{"compound": "SrAgSb", "space_group": "P63/mmc", "method": "r²SCAN+rVV10", "conventional cell volume (Z = 2) [Å³]": 168.1}
{"compound": "Nb4Rh4BiSb3", "space_group": "P-43m", "method": "DFT (PBEsol)", "volume of the conventional unit cell (12 atoms) [Å³]": 235.6, "volume per atom [Å³]": 19.63}
{"compound": "Mn1 Pd4", "space_group": "I4/m, #87", "method": "r2SCAN meta-GGA", "volume of the unit cell [Å³]": 149.4, "number of atoms in the cell": 10}
{"compound": "ordered V3Te0.5Se0.5", "space_group": "R-3, #148", "method": "MACE-MPA-0 (machine-learned potential)", "unit cell volume (hexagonal axes) [Å³]": 333.8, "number of atoms in the cell": 24, "volume per atom [Å³]": 13.91}
{"compound": "wurtzite ZnO", "space_group": "P63mc, #186", "method": "BLYP", "unit cell volume [Å³]": 50.92, "number of formula units Z": 2}
{"compound": "Mg2SnSiN4", "space_group": "Aem2", "method": "HSE06 hybrid DFT", "unit-cell volume [Å³]": 389.0, "number of atoms in the cell": 32}
{"compound": "Na2AlGaTe4", "space_group": "I-42m", "method": "WC", "unit-cell volume [Å³]": 444.7, "number of atoms in the cell": 16}
{"compound": "As1 Cl1 V1", "space_group": "P3m1, #156", "method": "PBE+D3(BJ)", "cell volume V (Z = 3) [Å³]": 156.2}
{"compound": "CsTlSe2", "space_group": "I4/mcm", "method": "r2SCAN meta-GGA", "unit cell volume (Z = 4) [Å³]": 558.4}
{"compound": "SrWN3", "space_group": "C2/m", "method": "r2SCAN meta-GGA", "unit cell volume (Z = 4) [Å³]": 323.8}
{"compound": "Au1 Gd1 Ge1", "space_group": "P-6m2, #187", "method": "r2SCAN meta-GGA", "cell volume V (6 atoms) [Å³]": 128.2, "volume per atom [Å³]": 21.37}
{"compound": "Ca4 O6 Pt1", "space_group": "R-3c, #167", "method": "r2SCAN meta-GGA", "volume of the unit cell (hexagonal axes, 66 atoms) [Å³]": 842.8}
{"compound": "Hg1 In1", "space_group": "P-6m2, #187", "method": "r2SCAN meta-GGA", "conventional cell volume (2 atoms) [Å³]": 52.22, "volume per atom [Å³]": 26.11}
{"compound": "Sr2ZrTiO6", "space_group": "Fm-3m", "method": "WC", "unit cell volume [Å³]": 517.4, "number of formula units Z": 4}
{"compound": "Mn1 Ta2 Ti1", "space_group": "P4/mmm, #123", "method": "HSE06 hybrid DFT", "cell volume V (4 atoms) [Å³]": 63.46}
{"compound": "Mo1 N2 Nb1", "space_group": "P-3m1, #164", "method": "PET-MAD-S 1.6 (machine-learned potential)", "unit cell volume [Å³]": 41.68, "number of formula units Z": 1}